Calculated properties

At the MS0 level, LaLuV2O8 (I-4m2, tetragonal) shows a conventional cell volume (24 atoms) of 336.0 Å³.
At the r2SCAN meta-GGA level, TiNiSi2 (P4/mmm, tetragonal) shows a conventional cell volume of 50.22 Å³ and a number of formula units Z of 1.
At the PET-OMAD-S (machine-learned potential) level, In10PN (P2/m, monoclinic) shows a conventional cell volume of 280.7 Å³, a number of formula units Z of 1 and a volume per atom of 23.39 Å³.
At the r2SCAN+rVV10 level, PbThOS2 (P4/nmm) shows a conventional cell volume (10 atoms) of 209.6 Å³.
At the r2SCAN meta-GGA level, LiMnTe2 (P-3m1) shows a conventional cell volume of 96.04 Å³ and a number of atoms in the cell of 4.
At the r2SCAN meta-GGA level, Sc3Al2N4 (R-3m, rhombohedral) shows a conventional cell volume (hexagonal axes) of 315.6 Å³ and a number of formula units Z of 3.
According to DFT-LDA, In6NPAs4 (Pm, monoclinic) has a conventional cell volume (12 atoms) of 296.2 Å³.
At the DFT-LDA level, TlBiSe2 (R-3m, rhombohedral) shows a conventional cell volume (hexagonal axes) of 342.8 Å³, a number of formula units Z of 3 and a volume per atom of 28.56 Å³.
At the r2SCAN meta-GGA level, Ga7P2As3Sb2 (Cm, monoclinic) shows a conventional cell volume of 660.7 Å³, a number of atoms in the cell of 28 and a volume per atom of 23.60 Å³.
At the DFT (PBEsol) level, L11 NiCu (R-3m) shows a conventional cell volume (hexagonal axes) of 64.45 Å³, a number of atoms in the cell of 6 and a volume per atom of 10.74 Å³.
According to DFT (PBEsol), Rb2NaIrCl6 (Fm-3m, cubic) has a conventional cell volume (40 atoms) of 1023 Å³ and a volume per atom of 25.58 Å³.
According to r2SCAN meta-GGA, Ag2Ca(CO3)2 (R-3, rhombohedral) has a conventional cell volume (hexagonal axes, Z = 3) of 412.8 Å³.